According to PBEsol, Sc3BSn (Pm-3m) has a unit cell volume (5 atoms) of 97.62 Å³. At the r²SCAN level, indium monoarsenide (P63/mmc) shows a conventional cell volume (Z = 2) of 93.10 Å³. At the PBEsol level, the calcium gold arsenide Ca2AuAs (Fm-3m) shows a volume of the unit cell (Z = 4) of 365.7 Å³ and a volume per atom of 22.85 Å³. According to PBEsol, the platinum iridium nickel silicide PtIrNi2Si4 (Pm) has a conventional cell volume of 106.3 Å³ and a number of formula units Z of 1. According to r²SCAN+D3(BJ), Au2P2Se3O (Cm) has a volume of the unit cell (16 atoms) of 348.3 Å³. According to PBEsol, SrAl2HfO6 (I-42m) has a cell volume (20 atoms) of 202.8 Å³. At the r²SCAN level, the strontium hafnium sulfide SrHf20S12 (P2/m) shows a unit cell volume (Z = 1) of 670.6 Å³. At the PET-OMAD-S (machine-learned potential) level, CsNaS (R-3m) shows a volume of the unit cell (hexagonal axes, Z = 6) of 599.7 Å³ and a volume per atom of 33.32 Å³.